DFT results

PbMgSeTe in P6<sub>3</sub>mc / hybrid DFT (HSE06) / cell volume 258.5 Å³ / number of formula units Z 2